| Compound | Symmetry | Case | Functional | Result | measured |
|---|---|---|---|---|---|
| CrN | P-3m1 | - | r2SCAN meta-GGA | density 5.37 g/cm³; energy above competing phases 320 meV/atom; cohesive energy 4.68 eV/atom; states at Fermi level 0.27 per eV per atom | CrN (fcc, Fm-3m): density = 6.12 g/cm³; CrN (rock-salt, Fm-3m): cohesive energy = 5.15 eV per atom |
| HoKO$_6$Ti$_2$ | Cmmm | - | r2SCAN meta-GGA | density 5.78 g/cm³; energy above competing phases 24 meV/atom | - |
| AuBe$_2$N | I-42d | - | r2SCAN meta-GGA | density 8.29 g/cm³; energy above competing phases 301 meV/atom; cohesive energy 4.46 eV/atom; states at Fermi level 0.07 per eV per atom | - |
| YbAu2Si2 | I4/mmm | - | r2SCAN meta-GGA | density 11.19 g/cm³; energy above competing phases -20 meV/atom; cohesive energy 4.19 eV/atom; states at Fermi level 0.42 per eV per atom | - |
| Hf$_2$NiP | P2$_1$/m | - | r2SCAN meta-GGA | density 11.53 g/cm³; energy above competing phases -54 meV/atom; cohesive energy 6.23 eV/atom; states at Fermi level 0.51 per eV per atom | - |
| Heusler Au$_2$InTi | - | - | r2SCAN meta-GGA | density 12.78 g/cm³; energy above competing phases 77 meV/atom; cohesive energy 3.82 eV/atom; states at Fermi level 0.38 per eV per atom | - |
| Be$_2$CsKO$_3$ | Cm | - | r²SCAN+rVV10 | density 3.46 g/cm³; cohesive energy 4.87 eV/atom | - |
| LaCmO$_3$ | P3m1 | - | r2SCAN meta-GGA | density 9.17 g/cm³; energy above competing phases 5 meV/atom; cohesive energy 6.83 eV/atom | - |
| B$_2$O$_5$Si | C2 | - | r2SCAN meta-GGA | density 1.90 g/cm³; energy above competing phases 33 meV/atom; cohesive energy 6.60 eV/atom | - |
| rubidium tin tribromide | Pna2$_1$ | - | r²SCAN+rVV10 | density 4.10 g/cm³; energy above competing phases 23 meV/atom; cohesive energy 3.06 eV/atom | - |
| BiBr$_5$Si | P2$_1$/m | - | r²SCAN+D4 | density 4.08 g/cm³; energy above competing phases 63 meV/atom | - |
| BeBiCl$_5$ | C2/m | - | r²SCAN+rVV10 | density 3.55 g/cm³; cohesive energy 3.21 eV/atom | - |
| CrTe$_2$Tl | P-3m1 | - | r²SCAN+rVV10 | density 7.47 g/cm³; energy above competing phases -23 meV/atom; cohesive energy 3.21 eV/atom; states at Fermi level 0.15 per eV per atom | - |
| CaF$_6$Sn | Fm-3m | - | r²SCAN+U | density 3.03 g/cm³; energy above competing phases -88 meV/atom | - |
| Cs2AgH3 | P21/c | - | r2SCAN meta-GGA | density 3.88 g/cm³; energy above competing phases -13 meV/atom | - |
| ZrTi2O3 | P-6 | - | r2SCAN meta-GGA | density 5.78 g/cm³; energy above competing phases 62 meV/atom; cohesive energy 6.73 eV/atom; states at Fermi level 0.07 per eV per atom | - |
| RbLaPt4 | R-3m | - | r²SCAN+rVV10 | density 13.78 g/cm³; energy above competing phases 18 meV/atom; cohesive energy 5.65 eV/atom; states at Fermi level 0.52 per eV per atom | - |
| F$_4$La$_2$Te | R-3m | - | r2SCAN meta-GGA | density 6.31 g/cm³; energy above competing phases -12 meV/atom; cohesive energy 5.85 eV/atom | - |
| rorisite (CaClF) | P4/nmm | - | DFT (PBEsol) | density 3.144 g/cm³; mean distance to the nearest neighbour 2.531 Å; lattice constant a 3.845 Å; lattice constant c 6.756 Å; mean distance from the Ca site to its 4 nearest neighbours 2.333 Å | a = 3.89, c = 6.81 Å (rorisite) |
| BiO$_3$Sb | P2$_1$/c | - | r2SCAN meta-GGA | density 7.13 g/cm³; energy above competing phases 14 meV/atom; cohesive energy 4.03 eV/atom | - |
| InPo | Fm-3m | - | r²SCAN+rVV10 | density 8.36 g/cm³; energy above competing phases 51 meV/atom; cohesive energy 2.79 eV/atom; states at Fermi level 0.43 per eV per atom | - |
| N$_2$TiZr | P4/nmm | superlattice, 2/2 stacking | DFT (PBEsol) | density 6.498 g/cm³; mean distance to the nearest neighbour 2.113 Å; lattice constant a 3.123 Å; lattice constant c 8.756 Å; mean distance from Zr to its 6 nearest neighbours 2.225 Å; mean distance from Ti to its 6 nearest neighbours 2.179 Å | - |
| LiMnSb | P4/nmm | - | r²SCAN+rVV10 | density 4.58 g/cm³; energy above competing phases -34 meV/atom; cohesive energy 3.10 eV/atom | - |
| Ga$_6$Pt$_7$Sc$_4$ | R-3m | - | r2SCAN meta-GGA | density 10.85 g/cm³; energy above competing phases 125 meV/atom; cohesive energy 5.26 eV/atom; states at Fermi level 0.26 per eV per atom | - |
| B$_6$C$_3$V$_{20}$ | Amm2 | - | r2SCAN meta-GGA | density 5.97 g/cm³; energy above competing phases 86 meV/atom; cohesive energy 5.79 eV/atom; states at Fermi level 0.67 per eV per atom | - |
| As$_2$EuInNi$_5$ | P4/mmm | - | DFT (PBE) | density 8.47 g/cm³; energy above competing phases 15 meV/atom; cohesive energy 4.23 eV/atom; states at Fermi level 0.85 per eV per atom | - |
| NNaYb$_3$ | P6$_3$/mmc | - | r²SCAN+rVV10 | density 6.83 g/cm³; energy above competing phases 177 meV/atom; cohesive energy 3.07 eV/atom; states at Fermi level 1.19 per eV per atom | - |
| AsNiTa | Pnma | - | r2SCAN meta-GGA | density 12.41 g/cm³; cohesive energy 5.61 eV/atom; states at Fermi level 0.12 per eV per atom | - |
| ZnAl2S4 | Pc | - | r²SCAN+rVV10 | density 2.84 g/cm³; cohesive energy 4.26 eV/atom | ZnAl2S4 (wurtzite, P63mc): density = 2.727 g/cm³ (calculated from lattice parameters) |
| perovskite rubidium trifluoromanganate | Pm-3m | - | DFT (PBE) | density 4.16 g/cm³; energy above competing phases -26 meV/atom; cohesive energy 4.19 eV/atom | density = 4.317 g/cm³ (cubic perovskite, 300 K, X-ray density) |
| Ba$_8$P$_4$Pb | I-4 | - | r2SCAN meta-GGA | density 4.75 g/cm³; cohesive energy 3.55 eV/atom; states at Fermi level 0.554 per eV per atom | - |
| HfSiW | P-62m | - | rev-vdW-DF2 | density 13.19 g/cm³; energy above competing phases 101 meV/atom; states at Fermi level 1.08 per eV per atom | - |